Simulation summary

1. Gd3ONSe2 [C2/m], (20-1) surface, ending in O over Gd, from the bulk band edges: HSE06 surface ionization energy 5.43 eV
2. (0001) Ba4Ir2LiO12Y surface [R-3m]: r²SCAN surface ionization energy 3.91 eV
3. (1-20) C2H10Ga2Ge4N2O12 surface [P-1], outermost layer 2 O, subsurface 2 H, from the bulk band edges: HSE06 surface ionization energy 8.49 eV
4. (0001) H13LiMg4Ru2 surface [P6_3/mmc], outermost layer MgH3, subsurface Ru, from the bulk band edges: r²SCAN surface ionization energy 5.64 eV
5. (001) P4Si3 surface [I-42m]: r²SCAN surface ionization energy 5.47 eV
6. (001) CoInS3Ti surface [P2_1/m], outermost layer S, subsurface TiS, from the bulk band edges: HSE06 surface ionization energy 5.71 eV
7. (001) AcBaNO3Si surface [Pnma]: r²SCAN surface ionization energy 2.85 eV
8. (114) Mg3MnTe4 surface [P-4m2]: r²SCAN surface ionization energy 5.81 eV